crystal & symmetry & case & theory & extinction ratio of the wire grid at 193 nm [dB] & WGP transmittance at 193 nm [%] \\
\hline
Pt7Cu & Fm-3m & - & Meep, on r2SCAN & 14.2 & 26 \\
AsTeS3 & P21/m & gap: HSE06, wavelength: 193, period: 100, width: 30, height: 150 & Meep, on r2SCAN & 11.0 & 24 \\
Ac2Ti2O7 & Cmc21 & gap: G0W0, wavelength: 193, period: 100, width: 30, height: 150 & Meep, on r2SCAN with the gap of G0W0 from r2SCAN & 38.4 & 21 \\